Simulation summary

r²SCAN gives a (110)-oriented surface of orthorhombic Hf2 O7 Sr3 [Ccce] (terminated by O (out of SrO2) over SrO (out of SrO2) and HfO) an O surface-atom displacement along the outward normal, referenced to the slab center of -0.17 angstrom. r²SCAN gives a (10-1)-oriented surface of monoclinic B1 Fe6 Si1 [P21/m] an E_vac − EF of 4.24 eV.